DFT results

[PET-OMAD-S (machine-learned potential)] Cs₈AgAu₃Bi₄ (C2/m, monoclinic): cell volume = 1337 Å³, number of atoms in the cell = 32
[SevenNet-0 (machine-learned potential)] W2VSi6 (Fmmm): cell volume V (36 atoms) = 483.0 Å³
[PBEsol] RuAuZnSn (F4̄3m, cubic): unit-cell volume = 257.3 Å³, number of atoms in the cell = 16
[r2SCAN] Sc₅Mg₄ (P6₃/mcm, hexagonal): volume of the unit cell = 429.3 Å³, number of formula units Z = 2
[r2SCAN+rVV10] zinc-blende ZnSe (F-43m): unit cell volume = 179.4 Å³, number of formula units Z = 4
[revTPSS] Cu (Fm-3m): cell volume = 45.25 Å³, number of atoms in the cell = 4, volume per atom = 11.31 Å³
[PBEsol] Ni₃O₂ (Cmcm, orthorhombic) (remark: doubtful): conventional cell volume (Z = 4) = 197.3 Å³, volume per atom = 9.864 Å³
[PBEsol] Fe3Co3Pd (I4mm): unit cell volume (Z = 2) = 161.1 Å³, volume per atom = 11.51 Å³